We ran PBE on FeB-type TiSi (Pnma) and found that its volume of the unit cell (8 atoms) is 119.4 Å³ and its volume per atom is 14.92 Å³. When Hf3Zr3AlPb (R-3) is calculated with r²SCAN, the volume of the unit cell (hexagonal axes) is 1041 Å³, the number of formula units Z is 6 and the volume per atom is 21.68 Å³. When Cu3Mo3AsS3 (R-3) is calculated with r²SCAN, the volume of the unit cell (hexagonal axes, Z = 6) is 924.6 Å³. We ran HSE06 on Ag2BiBrClF3 (P-1) and found that its volume of the unit cell is 398.9 Å³ and its number of formula units Z is 2.